Computed values

[r2SCAN+rVV10] Fm-3m Au(100) grown on I-4 ZnGa2Se4(001) (remark: this method failed a lab check: work of separation): work of interfacial separation = 1.21 J m⁻²
[DD-r2SCANH] Ba1 F1 Mg1 P1 (P4/nmm, tetragonal): theoretical E_gap = 3.04 eV
[r2SCAN] Fe2 Pd1 Se4 (C2/m, monoclinic): Fe 3d partial density of states at the Fermi level per eV per Fe atom = 1.11, Pd 4d partial density of states at the Fermi level per eV per Pd atom = 0.37, Se 4p partial density of states at the Fermi level per eV per Se atom = 0.36
[rVV10] silicon monosulfide (Cmc2_1, orthorhombic), atomically thin sheet, 2 layers: valence band maximum below the vacuum level = 5.03 eV
[r2SCAN] Au2 Ca1 Pd5 (I4/mmm, tetragonal): volume-normalized absorption cross section of a small nanosphere in water (400–700 nm) = 21 μm²/μm³, volume-normalized absorption cross section of a small nanosphere in water (700–1350 nm) = 5.9 μm²/μm³
[HSE06] amorphous SiO2, interstitial Cu (remark: this method missed its lab check; a learned potential made the glass; HSE06 spreads holes too much in silica): site-to-site standard deviation of the vertical transition level (+2 → +1) relative to the valence band maximum = 0.46 eV, site-to-site standard deviation of the vertical transition level (+1 → 0) relative to the valence band maximum = 0.11 eV, site-to-site standard deviation of the vertical transition level (0 → +1) relative to the valence band maximum = 0.47 eV, site-to-site standard deviation of the vertical transition level (0 → -1) relative to the valence band maximum = 0.18 eV, site-to-site standard deviation of the vertical transition level (-1 → 0) relative to the valence band maximum = 0.32 eV
[PBEsol] C3 Si2 Zr5 (R-3m, rhombohedral): volume per atom = 15.2 Å3/atom
[HSE06+BSE] K4H3F (I4/mmm): exciton binding energy (lowest direct state) = 1.074 eV, E_X (lowest bright state) = 3.707 eV, n_BSE(589 nm) = 1.863
[r2SCAN] Nb5 Rh1 W4 (P4/mmm, tetragonal): real part ε_1 of the complex permittivity for 633 nm light = -9.1, ε_2 at 633 nm = 25
[r2SCAN+rVV10] Ce1 Cl4 H2 Pu1 (P-6m2, hexagonal): magnitude of the Ce spin magnetic moment with spin-orbit coupling = 0.90 μ_B, magnitude of the Pu spin magnetic moment with spin-orbit coupling = 4.13 μ_B
[r2SCAN] Br1 Gd1 O3 Te1 (Pnma, orthorhombic): T_CW = -0.71 K
[WC] Ag14 Ga1 Ge1 (Amm2, orthorhombic), neutral point defect Ga_{i}, 32-atom cell: density of electronic states g(E) within roughly 0.4 eV on either side of the Fermi level = 0.255 states/eV per atom